Calculated properties

1. AlRhRuSi (#216): PET-MAD-S 1.6 (machine-learned potential) unit-cell volume (Z = 4) 203.1 Å³
2. Ga₂N₅Sc₃ (#12): DFT (PBEsol) unit-cell volume 211.7 Å³, number of formula units Z 2
3. Rb2TiWN4 (I-4): HSE06 hybrid DFT conventional cell volume (16 atoms) 298.4 Å³, volume per atom 18.65 Å³
4. Al₅Nb (#182): DFT (PBE) cell volume 196.5 Å³, number of atoms in the cell 12
5. Hf3Zr3FeSn2 (P-62m): r2SCAN meta-GGA cell volume V 189.9 Å³, number of formula units Z 1
6. BaAg2Sn (R-3m): rev-vdW-DF2 volume of the unit cell (hexagonal axes) 349.2 Å³, number of formula units Z 3
7. Ni₆Pd₂Pt (#12): DFT (PBEsol) conventional cell volume 215.3 Å³, number of atoms in the cell 18, volume per atom 11.96 Å³
8. In2NSb (P-4m2): DFT (PBEsol) volume of the unit cell (Z = 1) 94.60 Å³
9. Rh2O3 (Pbca): r2SCAN meta-GGA conventional cell volume 414.4 Å³, number of formula units Z 8
10. TlNaCdSnS4 (I-4): PET-OMAD-S (machine-learned potential) unit cell volume (16 atoms) 418.2 Å³, volume per atom 26.14 Å³
11. Ga₂Ti₅Zn (#139): MACE-MPA-0 (machine-learned potential) volume of the unit cell 255.8 Å³, number of atoms in the cell 16
12. B₂CuHf₂ (#65): r2SCAN meta-GGA unit cell volume 126.6 Å³, number of formula units Z 2
13. AlY₂ (#63): r2SCAN meta-GGA unit cell volume 319.4 Å³, number of atoms in the cell 12
14. CdBe3S3Te (R3m): DFT (PBEsol) unit cell volume (hexagonal axes, Z = 3) 444.1 Å³
15. AlMo₆Rh (#200): r2SCAN+SOC unit cell volume (8 atoms) 121.5 Å³, volume per atom 15.19 Å³
16. kesterite copper zinc germanium sulfide (#82): r2SCAN meta-GGA conventional cell volume (16 atoms) 296.5 Å³, volume per atom 18.53 Å³